Calculations on Al3InP2Sb2 [P-4m2, no. 115] with LDA yield a unit cell volume of 204.0 Å³, a number of formula units Z of 1 and a volume per atom of 25.50 Å³. Calculations on V2ZnTe4 [C2/m, no. 12] with HSE12 yield a unit cell volume of 347.8 Å³ and a number of formula units Z of 2. With HSE06, we obtain for Rh3CaGe2 [P6/mmm, no. 191] a unit cell volume of 101.9 Å³ and a number of formula units Z of 1. Calculations on tetragonal perovskite BTO with optB88-vdW yield a unit cell volume (Z = 1) of 65.30 Å³ and a volume per atom of 13.06 Å³. With r²SCAN, we obtain for PbCdAsSb [Cc, no. 9] a unit cell volume of 530.7 Å³ and a number of formula units Z of 4. Calculations on LaGaOTe2 [Pca21] with PBEsol yield a unit cell volume (Z = 4) of 488.2 Å³ and a volume per atom of 24.41 Å³. Calculations on cesium hydroxide [Cmc2_1, no. 36] with PET-OMat (a learned potential that was trained on PBE), at its own relaxed structure and not DFT's yield a unit cell volume of 237.8 Å³, a number of formula units Z of 4 and a volume per atom of 19.82 Å³. With r2SCAN+rVV10, we obtain for Cu2LaCsSe4 [Pc, no. 7] a unit cell volume of 403.8 Å³ and a number of formula units Z of 2.